First-principles data

bismuth tellurochloride in No. 186 by PBE → volume of the unit cell (6 atoms) 224.4 Å³
Al₄AsPSb₂ in No. 121 by PBEsol → unit-cell volume 807.6 Å³, number of formula units Z 4
Li₄Lu in No. 87 by r2SCAN → unit cell volume (10 atoms) 218.8 Å³
ordered Mg₀.₇₅Zn₀.₂₅O in No. 221 by PBEsol → volume of the conventional unit cell (8 atoms) 75.58 Å³, volume per atom 9.448 Å³
BaKP in No. 216 by r2SCAN → unit cell volume 445.8 Å³, number of atoms in the cell 12
CmHBr2 in P63/mmc by r2SCAN+rVV10 → unit cell volume 185.2 Å³, number of atoms in the cell 8
Ir₃Ru in No. 221 by PBE → unit cell volume (Z = 1) 57.25 Å³, volume per atom 14.31 Å³
BaP₂Sn₂ in No. 166 by r2SCAN → cell volume V (hexagonal axes, 15 atoms) 418.1 Å³
Cd₂Mg₂SeTe₃ in No. 5 by HSE06 → volume of the conventional unit cell (16 atoms) 522.7 Å³, volume per atom 32.67 Å³
CdGeIn₂N₄ in No. 31 by r2SCAN → cell volume (16 atoms) 229.8 Å³, volume per atom 14.36 Å³
CuSnZr in No. 186 by PBEsol → conventional cell volume 109.6 Å³, number of formula units Z 2
B₂CrInO₆ in No. 148 by r2SCAN+U → volume of the conventional unit cell (hexagonal axes) 286.5 Å³, number of atoms in the cell 30
mercury peroxide in No. 205 by r2SCAN → volume of the conventional unit cell (12 atoms) 165.4 Å³
F₄Rh₃ in No. 143 by r2SCAN → unit cell volume 765.5 Å³, number of formula units Z 9, volume per atom 12.15 Å³
Ce₂LaN₄Y in No. 10 by r2SCAN → unit cell volume (8 atoms) 131.4 Å³
EuAsO4 in I41/amd by r2SCAN → volume of the conventional unit cell 330.2 Å³, number of atoms in the cell 24
Ni₂PSi in No. 62 by r2SCAN → unit cell volume 197.8 Å³, number of atoms in the cell 16
Sn2Ge7C3 in P3m1 by PBE → unit cell volume (Z = 1) 236.6 Å³, volume per atom 19.72 Å³
Li₂Na₂O₄Pt in No. 12 by SevenNet-0 (machine-learned potential) → unit-cell volume (Z = 2) 211.3 Å³, volume per atom 11.74 Å³
VMnFeIn in F-43m by MACE-MPA-0 (machine-learned potential) → volume of the conventional unit cell (Z = 4) 229.3 Å³
Al₆IrRhTi in No. 99 by MS-PBEl → volume of the unit cell 159.3 Å³, number of atoms in the cell 9
AuCuSn₂ in No. 164 by PBEsol → unit cell volume 81.03 Å³, number of formula units Z 1, volume per atom 20.26 Å³
Bi3S3O2 in I4/mmm by r2SCAN+D3(BJ) → cell volume V (Z = 4) 656.3 Å³
CCoGe₂Ti₃ in No. 227 by PBE → volume of the unit cell 1462 Å³, number of formula units Z 16